Computed values

Compound & Symmetry & Method & Result \\
\hline
MgSnZn$_{2}$O$_{4}$ & Imm2 & rev-vdW-DF2 & cell volume (Z = 2) 264.3 Å³ \\
Ba$_{2}$SbF & P4/mmm & DFT-PBE & cell volume V (Z = 1) 142.3 Å³ \\
Y$_{2}$Pt$_{9}$Bi & P4/mmm & DFT (r2SCAN) & unit cell volume (12 atoms) 207.8 Å³; volume per atom 17.32 Å³ \\
dysprosium orthogallate & Pnma & DFT (r2SCAN) & conventional cell volume (20 atoms) 218.6 Å³; volume per atom 10.93 Å³ \\
Mg3CdO4 & Pm-3m & DFT-PBE & unit-cell volume 87.30 Å³; number of atoms in the cell 8 \\
Cd2SSe & P4/mmm & DFT (r2SCAN) & unit-cell volume 86.59 Å³; number of atoms in the cell 4; volume per atom 21.65 Å³ \\
Ag2In2SO3 & Pm & SevenNet-l3i5 (machine-learned potential) & unit cell volume (8 atoms) 131.9 Å³ \\
krypton & Fm$\bar{3}$m & HSE06+D3 & volume of the unit cell (4 atoms) 222.3 Å³ \\
Ac$_{2}$TiVO$_{6}$ & P2$_{1}$/c & r2SCAN+U & cell volume V 257.8 Å³; number of atoms in the cell 20; volume per atom 12.89 Å³ \\
Cu$_{2}$CoSe$_{4}$ & C2/m & DFT (r2SCAN) & unit-cell volume (14 atoms) 238.3 Å³ \\
PdPt$_{3}$GeSi & Pmma & DFT-PBE & unit cell volume (Z = 2) 185.2 Å³; volume per atom 15.43 Å³ \\
Gd12Fe6Sn & Im-3 & PBE+U & unit cell volume 967.9 Å³; number of atoms in the cell 38 \\
Ag$_{12}$AlSn$_{3}$ & P4/mmm & DFT (r2SCAN) & unit cell volume 292.8 Å³; number of atoms in the cell 16; volume per atom 18.30 Å³ \\
low cristobalite (silica) & - & non-SCC DFTB (tight binding) & volume of the unit cell (12 atoms) 162.2 Å³; volume per atom 13.52 Å³ \\
Co$_{3}$Ag & P$\bar{6}$m2 & DFT-PBEsol & cell volume (Z = 1) 48.19 Å³ \\
zinc-blende AlP & F-43m & PET-MAD-S 1.6 (machine-learned potential) & unit cell volume (Z = 4) 164.2 Å³ \\
Ca$_{2}$IrTaO$_{6}$ & P2$_{1}$/c & DFT-PBEsol & unit-cell volume (20 atoms) 233.0 Å³ \\
Nd$_{2}$Co$_{2}$Al & Immm & DFT (r2SCAN) & unit cell volume (Z = 2) 205.4 Å³ \\
cobalt manganite & Cm & r2SCAN+U & cell volume 302.4 Å³; number of atoms in the cell 28; volume per atom 10.80 Å³ \\
gadolinium cuprate & I4/mmm & DFT-PBE & volume of the conventional unit cell (14 atoms) 183.2 Å³ \\
C$_{14}$H$_{12}$ClIN$_{2}$O$_{4}$ & P$\bar{1}$ & r2SCAN+rVV10 & unit cell volume 741.9 Å³; number of atoms in the cell 68; volume per atom 10.91 Å³ \\
C$_{12}$H$_{4}$F$_{4}$Cl$_{2}$O$_{2}$ & P$\bar{1}$ & DFT (LDA) & volume of the unit cell 254.7 Å³; number of formula units Z 1; volume per atom 10.61 Å³ \\
ThCu$_{4}$Al$_{8}$ & I4/mmm & r2SCAN+rVV10 & unit cell volume 398.3 Å³; number of formula units Z 2 \\
kesterite CZTS & - & DFT (r2SCAN) & cell volume V 317.3 Å³; number of atoms in the cell 16 \\
Ti3MoCN3 & Pmm2 & DFT (r2SCAN) & conventional cell volume (8 atoms) 78.08 Å³ \\
CdZnSeTe & P3m1 & DFT-PBE & conventional cell volume (4 atoms) 117.8 Å³ \\
VAg & Pmma & MACE-MPA-0 (machine-learned potential) & cell volume 63.72 Å³; number of atoms in the cell 4 \\
ordered FeGe$_{0.5}$Si$_{0.5}$ & P2$_{1}$ & SevenNet-0 (machine-learned potential) & volume of the conventional unit cell (8 atoms) 94.65 Å³ \\
Al4P2AsSb & I-42m & DFT (LDA) & conventional cell volume 364.1 Å³; number of formula units Z 2 \\
Li$_{2}$Sr$_{2}$Ge$_{5}$O$_{13}$ & P$\bar{1}$ & DFT (r2SCAN) & cell volume (44 atoms) 620.8 Å³ \\
WC-type tantalum arsenide & - & DFT (LDA) & cell volume (Z = 1) 33.39 Å³ \\
Sc$_{3}$Y$_{2}$N$_{5}$ & I4/mmm & PET-OMAD-S (machine-learned potential) & volume of the conventional unit cell 249.9 Å³; number of atoms in the cell 20; volume per atom 12.49 Å³ \\